Simulation summary

| crystal | space group | system | method | remark | result |
|---|---|---|---|---|---|
| BaCoAl6 | P4/mmm | - | DFT-r2SCAN | - | ε2^inter(3 eV) 16; ε2^inter(5 eV) 6.8 |
| elemental silicon | - | Au_Si-Mn_i | DFT-HSE06 | - | E(+1/0) - E_VBM 0.46 eV; E_CBM - E(+1/0) 0.69 eV; E(0/-1) - E_VBM 0.82 eV; E_CBM - E(0/-1) 0.33 eV |
| Lu3Ru2Hg | P4/mmm, tetragonal | - | DFT-r2SCAN | - | electric field gradient Vzz at Ru 3.72 ×10²¹ V/m²; asymmetry parameter η of the Ru EFG tensor 0.00; Ru quadrupolar coupling constant CQ (absolute value) 41.4 MHz; Ru NQR frequency ν_NQR (highest line) 12.4 MHz |
| ordered CaHf0.5Zr0.5As2 | P2/m, monoclinic | - | DFT-r2SCAN | - | lowest ω_opt(Γ) (< 0 if imaginary) 80.33 cm-1 |
| ordered CaGa1.5Al0.5 | Fmmm, orthorhombic | - | DFT-r2SCAN | - | ε2^inter(3 eV) 16; ε2^inter(5 eV) 5.7 |
| Ti4NbCo3 | Pmmm, orthorhombic | - | r²SCAN+SOC | - | anisotropy constant K 0.051 MJ/m³; magnetic anisotropy energy (MAE) 0.012 meV per magnetic atom; magnetization due to electron spin 0.15 T |
| CsS2O4 | P21/c, monoclinic | - | DFT-r2SCAN | - | E_hull 35 meV atom⁻¹; energy of cohesion 4.06 eV atom⁻¹; density ρ 3.03 g/cm³ |
| Mg2ScCu | P4mm | Zn substituting for Mg (4-fold site), 25% Zn | DFT-HSE06 | - | DOS near EF (about ±0.4 eV) 0.418 states/eV per atom |
| YZrCo6B4 | Pmmm, orthorhombic | - | DFT-r2SCAN | - | mean Bader basin volume V_Bader of Y 13.0 Å^3; mean Bader basin volume V_Bader of Zr 12.7 Å^3; mean Bader basin volume V_Bader of Co 11.1 Å^3; mean Bader basin volume V_Bader of B 8.3 Å^3 |
| Ti3GaN | P4/mbm | - | DFT-r2SCAN | - | magnetic moment 0.08 μB/atom |
| AuAl | Cmcm, orthorhombic | - | SG4 | - | atomic volume 16.5 Å^3/atom |
| Sr2Ga2F10·H2O | Cmce, orthorhombic | - | DFT-r2SCAN | - | H 1s electron count per atom (filled states) 0.4; centre of gravity of the occupied H 1s states with respect to the top of the valence band -5.89 eV; F 2p electron count per atom (filled states) 5.7; centre of gravity of the occupied F 2p states with respect to the top of the valence band -1.57 eV |
| Ba2RuO3 | Immm, orthorhombic | - | DFT-r2SCAN | - | calculated direct band gap 0.43 eV |
| NaCeOsH6 | F-43m | - | DFT-r2SCAN | - | conduction-band density-of-states effective mass 30 mₑ; electron effective density of states (Nc) at room temperature 4e+21 cm^-3; spacing of the two lowest conduction bands in the spin channel of the CBM 0.00 eV; energy offset to the CBM of the other spin channel 0.49 eV; effective mass of holes 15 mₑ; mdh* 19 mₑ |
| Y5TiZn6 | Immm, orthorhombic | - | MACE-MPA-0 (machine-learned potential) | - | B0 55 GPa |
| ordered Mg0.5Cd0.5SnAs2 | I-4, tetragonal | - | DFT-PBEsol | - | enthalpy of formation -0.18 eV atom⁻¹ |
| Be2Fe/Si(110) | - | - | r²SCAN with HSE06 band edges | this method failed its lab check | Schottky barrier height for electrons 0.40 eV; Schottky barrier height for holes 0.72 eV |
| Ba2Pd4Zn3Sn | P-4m2, tetragonal | - | DFT-r2SCAN | - | average partial charge on barium by Bader partitioning 1.27 e; average partial charge on palladium by Bader partitioning -0.80 e; average partial charge on zinc by Bader partitioning 0.15 e; average partial charge on tin by Bader partitioning 0.22 e |
| Pt5GaP | P4/mmm | -4.5% uniaxial strain along [110], other dimensions held | DFT-HSE06 | - | lowest ω_opt(Γ) (< 0 if imaginary) 65.23 cm-1 |
| ZrTi2Sn | Cmcm, orthorhombic | - | DFT-r2SCAN | - | Drude plasma frequency 2.44 eV; rms Fermi velocity ⟨v_F²⟩^(1/2) 3.03 ×10⁵ m/s; product of electrical resistivity ρ and carrier mean free path λ 27.5 ×10⁻¹⁶ Ω m²; ωp,min 2.10 eV; largest intraband plasma frequency 2.72 eV; product of resistivity and electron mean free path along the most favourable axis 20.4 ×10⁻¹⁶ Ω m² |
| C6H18Cl4N2Pd | P-1, triclinic | - | r²SCAN+rVV10 | - | me* at 7° from [1−10] 1.1 mₑ; me* at 15° from [110] 2.6 mₑ; me* at 2° from the ab-plane normal 22 mₑ |
| silicon(IV) oxide | Pnnm, orthorhombic | - | r²SCAN+SOC | - | valence-band spin splitting 0.00 meV; spin-splitting coefficient αVB 0.00 eV Å; conduction-band spin splitting 0.00 meV; spin-splitting coefficient αCB 0.00 eV Å |
| MgV2O6 | C2/m | Hf on V's site | r²SCAN, against HSE06's band edges | - | donor depth below Ec 2.58 eV; acceptor ionisation energy (EA − EV) 1.64 eV; deepest defect transition level, from the nearer of the VBM and CBM 1.64 eV; defect PL peak position 1.89 eV; classical carrier capture barrier ΔEb 1.10 eV |
| CsK2AgCl4 | Cmcm, orthorhombic | - | r²SCAN+rVV10 | - | atomic volume 31.3 Å^3/atom |
| ordered Mg0.25Cd0.5Hg0.25S | I-42m, tetragonal | ε_biax = +0.5% in the (001) plane | DFT-r2SCAN | - | lowest ω_opt(Γ) (< 0 if imaginary) 42.43 cm-1; average electronic part of the relative permittivity 5.498; static refractive index n(0) averaged over directions 2.345 |
| Ca2YPt7P3 | I-4m2, tetragonal | - | DFT-r2SCAN | - | elastic stiffness constant C11 220 GPa; elastic stiffness constant C12 120 GPa; elastic stiffness constant C13 120 GPa; elastic stiffness constant C33 238 GPa; elastic stiffness constant C44 56.5 GPa; elastic stiffness constant C66 48.3 GPa |
| EuCrTeO6 | P-31c, trigonal | - | DFT-r2SCAN | may be too low, without LO-TO splitting | max. phonon frequency 692 cm-1 |
| NaNS2O4F2 | P21/c, monoclinic | - | DFT-HSE06 | - | calculated energy band gap 7.64 eV |
| Mn6Ga2C | P4/mmm, tetragonal | - | DFT-r2SCAN | - | ε2^inter(0.5 eV) 34; ε2^inter(0.75 eV) 26; ε2^inter(1 eV) 23; ε2^inter(1.25 eV) 31; ε2^inter(1.5 eV) 23; ε2^inter(2 eV) 18 |
| ordered Cs0.5Li0.5YS2 | Cmcm, orthorhombic | - | r²SCAN+rVV10 | - | E_hull 14 meV atom⁻¹; energy of cohesion 5.07 eV atom⁻¹; density ρ 3.78 g/cm³ |
| tungsten sulfide selenide | P-6m2, hexagonal | conduction-band electrons | HSE06+SOC | - | maximum PF/τ at 600 K with a Seebeck coefficient of at least 100 μV/K in magnitude 17 ×10¹⁰ W/(m K² s); maximum PF/τ at 900 K with a Seebeck coefficient of at least 100 μV/K in magnitude 33 ×10¹⁰ W/(m K² s) |
| TaO2I | Cmcm | - | r²SCAN+rVV10 | - | effective electron mass in the a direction 0.27 mₑ; me* along c 0.42 mₑ |